DFT results

compound & space group & functional & result \\
\hline
C14H12F2N4S2 & P-1 & r²SCAN+rVV10 & cell volume (Z = 2) 686.1 Å³ \\
Mg$_{3}$Nb$_{6}$O$_{11}$ & P$\bar{3}$m1, #164 & HSE06 & cell volume V (Z = 1) 234.2 Å³; volume per atom 11.71 Å³ \\
CaCu$_{9}$Sn$_{4}$ & I4/mcm, #140 & r2SCAN & volume of the conventional unit cell 908.3 Å³; number of atoms in the cell 56 \\
InGa$_{2}$AlP$_{4}$ & P$\bar{4}$2m, #111 & SOGGA11 & cell volume (8 atoms) 173.7 Å³ \\
SrAg$_{2}$BiF$_{8}$ & P$\bar{1}$, #2 & PBEsol & unit cell volume (Z = 1) 181.0 Å³ \\
monoclinic InTaO$_{4}$ & - & r2SCAN & conventional cell volume (12 atoms) 145.9 Å³; volume per atom 12.16 Å³ \\
Ag$_{2}$GaBO$_{4}$ & P$\bar{1}$, #2 & r2SCAN & unit cell volume (32 atoms) 379.2 Å³ \\
DyCuNiSb$_{2}$ & P4/nmm, #129 & PBE & unit cell volume 201.9 Å³; number of formula units Z 2 \\
hexagonal diamond (C) & - & GFN1-xTB (tight binding) & unit cell volume (4 atoms) 22.32 Å³ \\
Ta2Hf2GeSi & P4mm & HSE06 & unit cell volume 106.1 Å³; number of formula units Z 1 \\
BeIn7V7O28(SO4) & P1 & r²SCANh & unit cell volume (48 atoms) 625.0 Å³ \\
Dy$_{12}$Co$_{2}$In$_{3}$ & I4/mmm, #139 & PBE & unit cell volume (34 atoms) 926.5 Å³; volume per atom 27.25 Å³ \\